a cubic SiC₂N₄(110)/cubic CuBr(110) heterostructure was studied in r2SCAN+rVV10 with HSE06 band edges, where its valence band lineup (SiC₂N₄ measured from CuBr) equals -2.05 eV and its conduction band lineup (SiC₂N₄ measured from CuBr) equals 1.33 eV.

Within r2SCAN+rVV10 with HSE06 band edges, F-43m InSb(110) on Pnna GeAsSe(001) is found to have a valence band lineup (InSb measured from GeAsSe) of 1.33 eV and a conduction band lineup (InSb measured from GeAsSe) of -0.86 eV.

a cubic MgS(100)/tetragonal Cu₂CdGeSe₄(001) heterostructure was studied in r2SCAN+rVV10 with HSE06 band edges, where its valence band lineup (MgS measured from Cu₂CdGeSe₄) equals -1.34 eV and its conduction band lineup (MgS measured from Cu₂CdGeSe₄) equals 1.66 eV.

Within r2SCAN+rVV10 with HSE06 band edges, a tetragonal ZnSiAs₂(100)/TiO₂(112) (I4₁/amd) heterostructure is found to have a valence band lineup (ZnSiAs₂ measured from TiO₂) of 2.90 eV and a conduction band lineup (ZnSiAs₂ measured from TiO₂) of 0.997 eV.

Within r2SCAN+rVV10 with HSE06 band edges, a cubic SrCl₂(110)/trigonal La₂O₃(0001) heterostructure is found to have a valence band lineup (SrCl₂ measured from La₂O₃) of -1.16 eV and a conduction band lineup (SrCl₂ measured from La₂O₃) of 0.218 eV.

Within r2SCAN+rVV10 with HSE06 band edges, a cubic BaZrO₃(100)/cubic AgBr(100) heterostructure is found to have a valence band lineup (BaZrO₃ measured from AgBr) of -1.64 eV and a conduction band lineup (BaZrO₃ measured from AgBr) of 1.10 eV.

Immm LiC(101) on I-42d AgInTe2(110) was studied in r2SCAN+rVV10 with HSE06 band edges, where its valence band lineup (LiC measured from AgInTe₂) equals -2.69 eV and its conduction band lineup (LiC measured from AgInTe₂) equals 1.16 eV.

a rhombohedral AlF₃(11-20)/monoclinic Ba₃As₁₄(010) heterostructure was studied in r2SCAN+rVV10 with HSE06 band edges, where its valence band lineup (AlF₃ measured from Ba₃As₁₄) equals -6.78 eV and its conduction band lineup (AlF₃ measured from Ba₃As₁₄) equals 2.21 eV.

a rock-salt NaI(100)/cubic CdTe(110) heterostructure was studied in r2SCAN+rVV10 with HSE06 band edges, where its valence band lineup (NaI measured from CdTe) equals -1.28 eV and its conduction band lineup (NaI measured from CdTe) equals 1.90 eV.

a cubic Rb₂S(110)/rhombohedral SrCN₂(01-12) heterostructure was studied in r2SCAN+rVV10 with HSE06 band edges, where its valence band lineup (Rb₂S measured from SrCN₂) equals 0.45 eV and its conduction band lineup (Rb₂S measured from SrCN₂) equals -0.99 eV.

Within r2SCAN+rVV10 with HSE06 band edges, a monoclinic As₂S₃(010)/tetragonal AgInS₂(110) heterostructure is found to have a valence band lineup (As₂S₃ measured from AgInS₂) of -0.57 eV and a conduction band lineup (As₂S₃ measured from AgInS₂) of 0.68 eV.

Within r2SCAN+rVV10 with HSE06 band edges, a mullite-type Bi₂Al₄O₉(100)/kesterite Cu₂ZnGeTe₄(001) heterostructure is found to have a valence band lineup (Bi₂Al₄O₉ measured from Cu₂ZnGeTe₄) of -2.47 eV and a conduction band lineup (Bi₂Al₄O₉ measured from Cu₂ZnGeTe₄) of 0.996 eV.